{"formula": "cadmium monoxide", "sg": "R3m, no. 160", "xc": "r2SCAN + spin-orbit coupling", "remark": "The undoped crystal's own electrons and holes change the coefficient by 10 μV/K or more up to 10¹⁹ per cm³ at 300 K, up to 10²⁰ at 600 K and up to 10²⁰ at 900 K, and the second set's often at heavier doping and lower temperature too. Those values, of which some even have their sign reversed, hang on the gap, and on giving electrons and holes the same relaxation time. r2SCAN usually makes a gap too narrow. HSE06 gives these bands a gap of 1.05 eV", "undoped conductivity over relaxation time (600 K) [×10¹⁸ per Ω m s]": 1.2, "undoped conductivity over relaxation time (900 K) [×10¹⁸ per Ω m s]": 2.7}
{"formula": "Ba₃CrN₃", "sg": "P6₃/m, no. 176", "xc": "r2SCAN + spin-orbit coupling", "remark": "The undoped crystal's own electrons and holes change the coefficient by 10 μV/K or more up to 10²⁰ per cm³ at 300 K, up to 10²¹ at 600 K and up to 10²¹ at 900 K, and the second set's often at heavier doping and lower temperature too. Those values, of which some even have their sign reversed, hang on the overlap, and on giving electrons and holes the same relaxation time. r2SCAN can close a real gap. HSE06 gives these bands no gap", "undoped conductivity over relaxation time (a, 300 K) [×10¹⁸ per Ω m s]": 2.6, "undoped conductivity over relaxation time (a, 600 K) [×10¹⁸ per Ω m s]": 2.6, "undoped conductivity over relaxation time (a, 900 K) [×10¹⁸ per Ω m s]": 2.8, "undoped conductivity over relaxation time (c, 300 K) [×10¹⁸ per Ω m s]": 82, "undoped conductivity over relaxation time (c, 600 K) [×10¹⁸ per Ω m s]": 83, "undoped conductivity over relaxation time (c, 900 K) [×10¹⁸ per Ω m s]": 84}
{"formula": "K₄CdAs₂", "sg": "R3̄m, no. 166", "xc": "HSE06 + spin-orbit coupling", "undoped conductivity over relaxation time (900 K) [×10¹⁸ per Ω m s]": 0.0057}
{"formula": "BaNi₂S₄", "sg": "P2₁/m, no. 11", "xc": "r2SCAN + spin-orbit coupling", "remark": "The undoped crystal's own electrons and holes change the coefficient by 10 μV/K or more up to 10¹⁸ per cm³ at 600 K and up to 10²⁰ at 900 K, and the second set's often at heavier doping and lower temperature too. Those values, of which some even have their sign reversed, hang on the gap, and on giving electrons and holes the same relaxation time. r2SCAN usually makes a gap too narrow. HSE06 gives these bands a gap of 1.95 eV", "undoped conductivity over relaxation time (best conducting, 600 K) [×10¹⁸ per Ω m s]": 0.0094, "undoped conductivity over relaxation time (best conducting, 900 K) [×10¹⁸ per Ω m s]": 0.19, "undoped conductivity over relaxation time (second, 600 K) [×10¹⁸ per Ω m s]": 0.0043, "undoped conductivity over relaxation time (second, 900 K) [×10¹⁸ per Ω m s]": 0.084, "undoped conductivity over relaxation time (third, 600 K) [×10¹⁸ per Ω m s]": 0.0037, "undoped conductivity over relaxation time (third, 900 K) [×10¹⁸ per Ω m s]": 0.077}